FK2NbO3 (No. 107); DFT-HSE06; theoretical band gap: 3.06 eV
In2Sb3 (No. 166); r²SCAN+rVV10; mean Bader charge (In): 0.43 e; mean Bader charge (Sb): -0.28 e
Ag2Mg6Zn (No. 71); DFT-r2SCAN; mean Bader basin volume (Mg): 9.1 Å³; mean Bader basin volume (Ag): 41.4 Å³; mean Bader basin volume (Zn): 43.8 Å³
Cl2Hg2O2Sr (No. 14), strontium monovacancy; DD-RSH-CAM; transition level above valence band (0/-2): 2.27 eV; transition level below conduction band (0/-2): 2.00 eV
(100)-oriented GePdS2Se surface (No. 12), terminated by S over S and Pd; r²SCAN+rVV10; surface energy: 0.18 J/m2
La2RuIrGe4 (Amm2); DFT-r2SCAN; volume: 20.9 Å³/atom
B21CsNa8O36 (No. 82); DFT-r2SCAN; energy above hull: 0.0 meV/atom; cohesive energy: 6.21 eV/atom; density: 2.49 g/cm³
(11-20)-oriented Ba2GaPt surface (No. 160), 4.5-Å-thick slab; DFT-HSE06; work function: 2.38 eV
IrNb5 (No. 65); MS2; density of states within about 0.2 eV of the Fermi level: 0.583 states/eV per atom
cubic CsPbCl3 (Pm-3m); r²SCAN+rVV10; electron density of states mass: 0.93 m_e; effective density of conduction states at 300 K: 2.3e+19 per cm³; distance to the next conduction band: 0.00 eV; hole mass: 0.21 m_e; hole density of states mass: 0.20 m_e; effective density of valence states at 300 K: 2.3e+18 per cm³
4H-SiC (P63mc), Ge on Si's site next to interstitial O; DFT-r2SCAN; metastable transition level above valence band (-1/-2): 1.21 eV
CaLa2Pt2 (No. 127); DFT-r2SCAN; elastic constant (C11): 77.9 GPa; elastic constant (C12): 64.9 GPa; elastic constant (C13): 58.4 GPa; elastic constant (C33): 107 GPa; elastic constant (C44): 18.6 GPa; elastic constant (C66): 24.1 GPa